Computed values

crystal & symmetry & case & method & result \\
\hline
(110)-oriented tetragonal HgZnSe$_2$ surface & I$\bar{4}$2d & film thickness 8.3 Å & HLE16 & surface electron affinity χ 5.24 eV \\
CaP & P-62m & (10-10) surface, ending in Ca over 2 P, Ca and Ca2P2, from the bulk band edges & r2SCAN & surface electron affinity χ 2.55 eV \\
AgCrHfS4 & Imma & (110) surface, ending in half a plane of Ag over S, from the bulk band edges & HSE06 & surface electron affinity χ 4.35 eV \\
Cu2ZnGeTeS3 & Cm & (010) surface, ending in ZnGeTeS over Cu, from the bulk band edges & HSE06 & surface electron affinity χ 4.58 eV \\
(110)-oriented monoclinic Ag$_2$Al$_2$TeS$_3$ surface & C2 & outermost layer S, subsurface Al, from the bulk band edges & r2SCAN & surface electron affinity χ 4.07 eV \\
(111)-oriented triclinic CuIrF$_6$ surface & P$\bar{1}$ & outermost layer half a layer of F, subsurface 2 F and CuIr, from the bulk band edges & HSE06 & surface electron affinity χ 6.55 eV \\
(021)-oriented orthorhombic Ba$_4$In$_2$O$_7$ surface & Cmcm & outermost layer half a layer of In, subsurface Ba, from the bulk band edges & r²SCAN+rVV10 & surface electron affinity χ 1.34 eV \\
(001)-oriented monoclinic SnGeO$_4$ surface & C2/m & film thickness 7.4 Å & r²SCAN+D3(BJ) & surface electron affinity χ 5.46 eV \\
trigonal TiSn$_2$S$_6$ & P$\bar{3}$1m & 2D form, 2-layer stack & v2-sregTM & surface electron affinity χ 6.22 eV \\
MgZnSe2 & Pmn21 & (100) surface, 4.1 Å film & r2SCAN & surface electron affinity χ 3.06 eV \\
(121)-oriented tetragonal SrAu$_2$O$_4$ surface & I4$_1$/a & outermost layer Au, subsurface O, from the bulk band edges & HSE06 & surface electron affinity χ 3.82 eV \\
CuGaSeS & I212121 & (101) surface, ending in Se over Ga, from the bulk band edges & r2SCAN & surface electron affinity χ 4.27 eV \\
(10$\bar{1}$0)-oriented trigonal MgZnSnF$_6$ surface & P312 & outermost layer half a layer of SnF$_2$, subsurface Mg, from the bulk band edges & r2SCAN & surface electron affinity χ 2.24 eV \\
BeZnS$_2$ & - & (010) slab, ~7 Å thick ({110} of the parent cubic lattice) & HSE06 & electron affinity χ 2.86 eV \\
(010)-oriented orthorhombic Y$_2$ScN$_3$ surface & Immm & film thickness 9.5 Å & PBEsol & surface electron affinity χ 3.16 eV \\
(001)-oriented monoclinic GeBr$_2$F$_{10}$ surface & P2$_1$/c & outermost layer half a layer of F, subsurface half a layer of F, Br, F, F, half a layer of F, F, Ge, F, half a layer of F and F, from the bulk band edges & HSE06 & surface electron affinity χ 4.69 eV \\
(100)-oriented monoclinic Ca$_7$CuPt$_2$O$_{12}$ surface & C2 & outermost layer half a layer of O, subsurface half a layer of O and Ca$_3$Cu, from the bulk band edges & r2SCAN & surface electron affinity χ 3.52 eV \\
rhombohedral NbS$_2$H & R3m & 2D form, 1L & rev-vdW-DF2 & surface electron affinity χ 4.48 eV \\
Ba2SrO3 & Fddd & (102) surface, ending in half a plane of Ba2O2 over BaSrO2, from the bulk band edges & HSE06 & surface electron affinity χ 0.21 eV \\
CuInSeS & I212121 & (011) surface, ending in Se over In, from the bulk band edges & HSE06 & surface electron affinity χ 4.66 eV \\
fergusonite LuNbO4 & C2/c & (010) surface, 5.4 Å film & PBEsol & surface electron affinity χ 3.25 eV \\
(110)-oriented cubic In$_7$AlSb$_8$ surface & F$\bar{4}$3m & outermost layer In$_3$AlSb$_4$, subsurface In$_4$Sb$_4$, from the bulk band edges & HSE06 & surface electron affinity χ 4.30 eV \\
(010)-oriented orthorhombic LaCuO$_3$ surface & Pbcm & film thickness 19.0 Å & PBEsol & surface electron affinity χ 4.17 eV \\
(010)-oriented monoclinic Cu$_2$TeSe$_3$ surface & Cc & film thickness 17.1 Å & HSE12 & surface electron affinity χ 4.34 eV \\